Task: estimate the DFT-r2SCAN result for tetragonal Ge1 Hf4 Sn1 (P4/mcc).
Answer: volume of the unit cell 247.6 Å³ and number of formula units Z 2

Task: estimate the MACE-MPA-0 (machine-learned potential) result for monoclinic Bi2 O10 S3 (C2/c).
Answer: volume of the unit cell (Z = 4) 893.5 Å³